Q: What does diffusion Monte Carlo on cohesion (with LDA's fixed nodes) give for α-quartz silicon dioxide?
A: The E_coh (DMC) is 6.51 eV per atom.
Experiment gives SiO2 (P3221) a cohesive energy of 1851 kJ/mol (quartz, 0 K).